Computed values

Calculations on LaRh3Si7 (R-3c, rhombohedral) with DFT (r2SCAN) yield a NN Rh–Si separation of 2.44 angstrom and a NN La–Rh separation of 3.12 angstrom.
Calculations on CuZn2AlSe4 (I-42m) with PET-OMat-S (machine-learned potential) yield an enthalpy of formation of -0.67 eV per atom.
With r2SCAN with HSE06 band edges, we obtain for N vacancy in beta-TaON (P21/c) (remark: further charges may be stable) a ZPL (h⁺ capture at q = +1) of 1.71 eV, a dFC (hole capture, initial charge state +1) of 0.55 eV, a mean energy of the phonons coupled to hole capture by a centre of charge +1 of 55 meV, a lower bound on the HR factor for hole capture at charge +1 of 10.0, a classical activation energy for non-radiative capture of a hole by the defect with charge +1 of 0.60 eV and a peak emission energy Eem for hole capture at charge +1 (if radiative) of 1.16 eV.
Calculations on GaAlAsP (R3m, rhombohedral) with DFT (r2SCAN) yield a position of the strongest Raman peak of 247 cm^-1, an area fraction of the most intense Raman line in per cent of 37, a Raman scattering efficiency of the most intense mode of 550 ×10⁻⁹ per cm per sr, a summed Raman efficiency ΣS_i (all peaks) of 1500 ×10⁻⁹ per cm per sr and an isotropic average of the electronic dielectric tensor of 8.96.
Calculations on SrZnAsO (P-3m1, trigonal) with DFT (r2SCAN) yield a hole Fröhlich mass of 0.61 m₀ and an electron Fröhlich mass of 0.20 m₀.
Calculations on zinc-blende ZnSe (+2.25% shear deformation between [110] and [001]) with hybrid DFT (HSE06) yield a calculated band-gap energy of 2.36 eV. In the lab, unstrained ZnSe (sphalerite, F-43m) shows a band gap of 2.58 eV (at Γ).
With DFT (r2SCAN), we obtain for Ba3Ni7Al2 (R-3m, rhombohedral) an average volume of barium atoms by Bader partitioning of 24.6 Å^3, an average volume of nickel atoms by Bader partitioning of 19.0 Å^3 and an average volume of aluminum atoms by Bader partitioning of 9.2 Å^3.
With DFT (r2SCAN), we obtain for ZrRu3Ga2 (P4/mmm, tetragonal) an enthalpy of formation of -0.47 eV per atom.
Calculations on La6CoPd2 (P21/c, monoclinic) with DFT (r2SCAN) yield a single-crystal elastic constant C11 of 49.1 GPa, a single-crystal elastic constant C12 of 26.8 GPa, a single-crystal elastic constant C13 of 25.4 GPa, a single-crystal elastic constant C22 of 56.3 GPa, a single-crystal elastic constant C23 of 22.6 GPa and a single-crystal elastic constant C33 of 47.6 GPa.
With DFT (r2SCAN), we obtain for Li4SmTb3Se8 (R-3m, rhombohedral) an in-plane (ab) electron effective mass of 0.44 m₀ and an electron effective mass me* along the c direction of 0.56 m₀.
With DFT (r2SCAN), we obtain for Sc2WAl3 (Cmcm, orthorhombic) an enthalpy of formation of -0.40 eV per atom.
Calculations on Ru2CrGa (P4/mmm, tetragonal) with DFT (r2SCAN) yield a bulk elastic modulus of 238 GPa.
Calculations on Ba4Sm2Cu2O9 (P-4n2, tetragonal) with DFT (r2SCAN) yield an electron effective mass m* of 3.30 m₀.
Calculations on TaAl3 (I4/mmm, tetragonal) with DFT (r2SCAN) yield an enthalpy of formation of -0.28 eV per atom.
Calculations on Y3Mg3Pt2Cu (P-62m, hexagonal) with PBEsol + spin-orbit coupling yield a SC transition temperature (mu star = 0.10) of 0.69 K and a SC transition temperature (mu star = 0.16) of 0.12 K.
Calculations on KCdPuCl6 (P-31c, trigonal) with r2SCAN+U yield a net spin moment of 0.56 μB/atom.